First-principles data

Q: What does r²SCAN give for Fe11Co7Al2 in P4/mmm (remark: the magnetic order is undecided)?
A: The net magnetization is 2.02 Bohr magnetons per atom.

Task: estimate the PBEsol+SOC result for Co5PdGe3 in Amm2.
Answer: net magnetization 0.46 Bohr magnetons per atom

Task: estimate the PBEsol result for FeRu7 in Fm-3m (in the unit cell of TiRu7).
Answer: net magnetization 0.20 Bohr magnetons per atom

Task: estimate the r²SCAN result for Li6Cd3In in P21/m.
Answer: net magnetization 0.00 Bohr magnetons per atom

Q: What does r²SCAN give for Y3InO6 in R-3?
A: The net magnetization is 0.00 Bohr magnetons per atom.

Q: What does r²SCAN give for U2NpHfN4 in P2/m?
A: The net magnetization is 0.00 Bohr magnetons per atom.

Task: estimate the PBEsol+SOC result for ReRhCoSi in F-43m.
Answer: net magnetization 0.35 Bohr magnetons per atom

Q: What does BLYP give for C40 vanadium disilicide?
A: The net magnetization is 0.00 Bohr magnetons per atom.

Task: estimate the r²SCAN result for CaPrNiAlO6 in R3 (remark: 4f moments left out).
Answer: net magnetization 0.00 Bohr magnetons per atom

Q: What does r²SCAN give for FeHf2ZrN5 in C2/m?
A: The net magnetization is 0.00 Bohr magnetons per atom.

Q: What does PBEsol give for Ag5Zn8 in I-43m?
A: The net magnetization is 0.00 Bohr magnetons per atom.

Task: estimate the r²SCAN result for Bi2CdRhO6 in R3.
Answer: net magnetization 0.10 Bohr magnetons per atom

Task: estimate the r²SCAN result for VZrTaO6 in P42nm.
Answer: net magnetization 0.22 Bohr magnetons per atom

Q: What does r²SCAN give for TaCoAl in P-62m?
A: The net magnetization is 0.33 Bohr magnetons per atom.

Task: estimate the r2SCAN+U result for Mn2VO6 in P42/mnm.
Answer: net magnetization 0.78 Bohr magnetons per atom

Q: What does HSE06 give for MgCd2Te3 in Cc?
A: The net magnetization is 0.00 Bohr magnetons per atom.